Computed values

We ran r2SCAN+rVV10 on AgCl₁₂Cs₄Sb₂ (space group R3̄m, No. 166) and found that its Ag-site Vzz is -0.25 ×10²¹ V/m², its electric field gradient asymmetry η at the silver nucleus is 0.00, its Sb-site Vzz is -3.23 ×10²¹ V/m², its electric field gradient asymmetry η at the antimony nucleus is 0.00, its magnitude of the Sb quadrupole coupling constant is 42.4 MHz and its frequency of the uppermost Sb NQR line is 12.7 MHz.